Simulation summary

r2SCAN gives Ag3TeS3 (P2_1/m, No. 11) a unit-cell volume of 325.6 Å³ and a number of atoms in the cell of 14.

PBE predicts that ScMnGe2Si (Cmmm, No. 65) has a unit cell volume of 343.2 Å³ and a number of formula units Z of 4.

PET-MAD-S 1.6 (machine-learned potential) predicts that Si2N2O (Cmc21) has a volume of the conventional unit cell (Z = 4) of 238.0 Å³ and a volume per atom of 11.90 Å³.

r2SCAN gives Fe3ZnC (R-3m) a unit cell volume (hexagonal axes, 15 atoms) of 169.9 Å³ and a volume per atom of 11.33 Å³.

r2SCAN predicts that YNiB2 (Amm2, No. 38) has a cell volume V (8 atoms) of 109.0 Å³ and a volume per atom of 13.63 Å³.

CHGNet 0.3.0 (machine-learned potential) gives CeFeGe3 (I4mm, No. 107) a unit cell volume (Z = 2) of 181.6 Å³.

vdW-DF-cx predicts that TaTiSi2 (Cmmm, No. 65) has a volume of the unit cell of 121.4 Å³ and a number of formula units Z of 2.

r2SCAN gives NaLiAg4Cl6 (Cmmm, No. 65) a cell volume of 501.8 Å³, a number of formula units Z of 2 and a volume per atom of 20.91 Å³.